Computed values

At the r2SCAN+U level, ferrous fluoride in C2/m shows a hole mass along the b-axis of 17 m₀.

According to DFT-r2SCAN, ScMgZn₆ in Amm2 (remark: metallic, and in good metals electrons carry most of the heat) has a B/G ratio of 3.10, a longitudinal sound velocity v_L of 4.35 km/s, a shear-wave speed c_s of 2.07 km/s, a mean sound velocity v_m of 2.32 km/s, a characteristic Debye temperature Θ of 275 K and a glass limit of κ_lat of 0.74 W/m-K.

According to DFT-r2SCAN, A15 Zr₃Sn has a frequency-pressure slope of the highest phonon mode of 0.9 cm-1/GPa, a −∂ln ν/∂ln V for the topmost phonon mode of 0.41, a minimum mode Grüneisen parameter γ_min (ω ≥ 50 cm-1) of 0.41 and a bulk modulus (K) of 105 GPa.

According to DFT-r2SCAN, Ba2V2O7 in P-1 has a rigidity modulus of 21.4 GPa, a Young's modulus E of 55.7 GPa, a Poisson's ratio ν of 0.30, a ρ of 4.50 g cm⁻³, a bulk modulus of elasticity of 44.4 GPa and an A_U of 2.1.

At the r2SCAN+SOC level, YAgSn₂Se₄ in P2/m (remark: The undoped crystal's own electrons and holes change the coefficient by 10 μV/K or more up to 10¹⁸ per cm³ at 600 K and up to 10¹⁹ at 900 K, and the second set's often at heavier doping and lower temperature too. Those values hang on the gap, and on giving electrons and holes the same relaxation time. r2SCAN usually makes a gap too narrow. HSE06 gives these bands a gap of 0.90 eV) shows an undoped electrical conductivity over relaxation time at 300 K of 9.2e-06 ×10¹⁸ per Ω m s, an undoped electrical conductivity over relaxation time at 600 K of 0.021 ×10¹⁸ per Ω m s and an undoped electrical conductivity over relaxation time at 900 K of 0.35 ×10¹⁸ per Ω m s.

According to r2SCAN+rVV10 and r2SCAN, GeAsP in C2 has a largest longitudinal piezoelectric stress constant of 0.11 C/m², a maximum d_33 over all directions of 1.5 pC/N, a maximum shear piezoelectric response d_shear of 3.1 pC/N, a magnitude of d_h of 0.1 pC/N, a maximum longitudinal piezoelectric voltage coefficient g_33* of 19.0 mV m/N and a highest thickness coupling coefficient k_t² of 0.2 %.

According to r2SCAN+U, Ac₃Al₂VO₉ in P3̄m1 has a ΔE to next VB (same spin) of 0.03 eV.

At the DFT-HSE06 level, Ta₆AlSn in Pm3̄ (remark: doubtful: it includes the strain energy of another functional's geometry) shows a formation energy from the elements of -0.13 eV per atom.

According to r2SCAN+rVV10, Zn(IO3)(OH) in Cc (remark: without LO-TO splitting) has a maximum zone-center phonon frequency (no LO-TO splitting) of 3671 cm-1.

According to r2SCAN+rVV10, a Ga (010)/Ta₂O₅ (100) (B-type pentoxide structure) stack has an equilibrium interface separation d_eq of 1.81 Å.

According to DFT-r2SCAN, Ca₃Ga₂ in Immm has an unscreened Drude plasma energy of 3.39 eV, a minimum unscreened plasma energy over polarizations of 2.61 eV, a ħω of the lowest plasmon of 11.64 eV, a LSPR quality factor −ε′/ε″ (λ = 633 nm) of 0.34, a solar energy absorption of an opaque layer of 44 % and a fraction of daylight transmitted by a 10-nm-thick film of 33 %.

According to r2SCAN+rVV10, amorphous Si52La35Al13 oxide (remark: a learned potential made the glass) has a high-frequency dielectric constant ε_∞ of 3.01 and an ε_s of 11.4.

At the r2SCAN+rVV10 with HSE06 band edges level, a monoclinic Ga₂Se₃ (010)/cubic GaAs (110) junction shows an E_v(Ga₂Se₃) - E_v(GaAs) of -1.01 eV and an E_c(Ga₂Se₃) - E_c(GaAs) of -0.258 eV.

At the DFT-r2SCAN level, Ba4LaNb3O12 in Fmm2 shows a Ba 5d partial density of states at the Fermi level per eV per Ba atom of 0.035, a La 5d partial density of states at the Fermi level per eV per La atom of 0.15, a La 4f partial density of states at the Fermi level per eV per La atom of 0.017, a Nb 4d partial density of states at the Fermi level per eV per Nb atom of 0.75 and an O 2p partial density of states at the Fermi level per eV per O atom of 0.037.

At the DFT-PBEsol level, AgCd₂GaSe₄ in I4̄2m (remark: without LO-TO splitting) shows a maximum zone-center phonon frequency (no LO-TO splitting) of 234 cm-1.

At the DFT-r2SCAN level, La₂ONCl in C2/m shows a m_e* (DOS) of 3.4 m₀, a 300 K effective density of conduction-band states N_C of 1.6e+20 cm^-3, an energy separation between the two lowest conduction bands of 0.66 eV, a m_h* of 2.2 m₀, a valence-band density-of-states effective mass of 4.6 m₀ and an effective DOS N_v (T = 300 K) of 2.5e+20 cm^-3.

According to DFT-r2SCAN, Mg₂Pd₅Pt in Pbam has a plasma frequency of 4.92 eV, a root mean square (RMS) electron velocity on the Fermi surface of 4.05 ×10⁵ m/s, a ρ_0 × λ of 10.0 ×10⁻¹⁶ Ω m², a lowest plasma frequency ω_p of 4.62 eV, a ħω_p (max) of 5.08 eV and a product of resistivity and electron mean free path along the most favourable axis of 9.23 ×10⁻¹⁶ Ω m².

According to r2SCAN+rVV10, Sr₄BiNTe in Cmcm has a ∂E_g/∂p of -66.1 meV/GPa, a calculated volume deformation potential of the band gap a_V of 2.77 eV, a calculated slope of the minimum direct gap vs. ln(V/V_0) of 2.62 eV and a bulk modulus of elasticity of 41.8 GPa.

At the DFT-r2SCAN level, Li2ZnSiO4 in Pmn21 (at 300 K) shows a wavenumber below which vibrational modes carry 50% of the heat current of 70 cm-1 and a wavenumber below which vibrational modes carry 90% of the heat current of 156 cm-1.

At the DFT-r2SCAN level, Nb₂VSn in P4₂/mmc shows a Nb–Nb nearest-neighbor distance of 2.59 Å, a V–V nearest-neighbor distance of 2.61 Å and a first-neighbor distance r(Nb–Sn) of 2.92 Å.

According to MACE-MPA-0 (machine-learned potential), a neutral Zn vacancy (site 1 of 3) in Sr4PdZn3 in Pmm2 (32-atom cell, from the pure elements) has a formation energy E_f of 0.72 eV.

At the r2SCAN+SOC level, CuAuIn₂Se₄ in I4̄2m (remark: The undoped crystal's own electrons and holes change the coefficient by 10 μV/K or more up to 10¹⁹ per cm³ at 300 K, up to 10²⁰ at 600 K and up to 10²⁰ at 900 K, and the second set's often at heavier doping and lower temperature too. Those values, of which some even have their sign reversed, hang on the gap, and on giving electrons and holes the same relaxation time. r2SCAN usually makes a gap too narrow. HSE06 gives these bands a gap of 0.22 eV) shows an undoped Seebeck coefficient α at 300 K (scattering rate ∝ DOS) of -87 μV K⁻¹, an undoped Seebeck coefficient α at 600 K (scattering rate ∝ DOS) of -67 μV K⁻¹ and an undoped Seebeck coefficient α at 900 K (scattering rate ∝ DOS) of -56 μV K⁻¹.

According to DFT-r2SCAN, the 193Ir Mössbauer effect in La₈IrPt₂ in C2/m has an isomer shift at Ir nuclei with respect to a metallic Ir absorber of 3.79 mm/s.

According to DFT-r2SCAN, the TaNiB₂(100) surface in Pnma (no spin) has a work function φ of 4.33 eV.

At the DFT-r2SCAN level, ZrVFe₄ in F4̄3m shows a ρ of 7.30 g cm⁻³, a ΔE vs. competing phases of 86 meV per atom, a cohesive energy (E_coh) of 4.91 eV per atom and a total density of states (TDOS) at E_F of 1.04 per eV per atom.

At the PBEsol+D3 level, the Ca₂Cu₄SiGe(101̄0) surface in P3̄m1 (10.6 Å film) (remark: doubtful: it includes the strain energy of another functional's geometry) shows a γ_surf of 1.70 J/m2.

At the DFT-PBEsol level, VPtGa in P6̄2m (remark: without LO-TO splitting) shows a maximum zone-center phonon frequency (no LO-TO splitting) of 253 cm-1.

At the r2SCAN+rVV10 level, CH₃O₇PrS in P4₃ shows a rigidity modulus of 24.7 GPa, a Young's modulus E of 62.9 GPa, a Poisson's ratio ν of 0.27, a ρ of 3.59 g cm⁻³, a bulk modulus of elasticity of 45.8 GPa and an A_U of 1.3.

According to DFT-r2SCAN, La2Ni4SnGe3 in P-4m2 has a volume of 17.8 Å3/atom.

At the rSCAN level, SrMg₆Al₂ in P4/mmm (-0.75% biaxial strain in the (001) plane) shows a calculated VBM–CBM gap of 0.00 eV.

According to PET-OMAD-S (machine-learned potential), In6GaAs6Sb in R3m has a polycrystalline shear modulus in the Voigt-Reuss-Hill approximation of 25.18 GPa, an E_VRH of 65.13 GPa, an elastic constant C11 of 89.39 GPa, an elastic constant C12 of 34.59 GPa, an elastic constant C13 of 31.07 GPa and an elastic constant C33 of 100.2 GPa.

At the DFT-r2SCAN level, Ca₂LaMg in P4mm shows a Ca 3d partial density of states at the Fermi level per eV per Ca atom of 0.52, a La 5d partial density of states at the Fermi level per eV per La atom of 1.25 and a La 4f partial density of states at the Fermi level per eV per La atom of 0.11.